compound & symmetry & method & reflectance (450 nm) [%] & reflectance (550 nm) [%] & reflectance (633 nm) [%] & reflectance (650 nm) [%] \\
\hline
trigonal Sc$_{10}$Ge$_6$C & P$\bar{3}$1m & r2SCAN & 46 & 47 & 46 & 46 \\
tetragonal Ba$_2$SrCaPt & P4/mmm & r2SCAN & 28 & 58 & 59 & 58 \\
orthorhombic Sc$_3$Ag$_4$Sn$_4$ & Immm & r2SCAN & 53 & 54 & 53 & 53 \\
Hf3Ru4Ga & R-3m & r2SCAN & 49 & 46 & 47 & 49 \\
monoclinic Ca$_2$CuIn$_3$ & Cm & r2SCAN & 56 & 62 & 61 & 61 \\
tetragonal Sc$_2$RhPt$_3$Si$_4$ & P$\bar{4}$m2 & r2SCAN & 46 & 46 & 47 & 47 \\
rhombohedral Ca$_3$Pt$_8$Au & R3m & r2SCAN & 54 & 57 & 60 & 61 \\
Mn6AlGe & P4/mmm & r2SCAN & 47 & 50 & 53 & 53 \\